Computed values

Formula & Symmetry & Functional & E$_{hull}$ [meV per atom] & E$_{coh}$ [eV per atom] & Total DOS at the Fermi energy [per eV per atom] & Unenhanced Sommerfeld coefficient γ [mJ/(mol K²)] & Theoretical density [g/cm^3] & ΔE$_{f}$ with SOC [eV per atom] \\
\hline
Sc5MnIr6 & Immm & DFT (r2SCAN) & 20 & 6.50 & 0.23 & 6.4 & 12.28 & -0.973 \\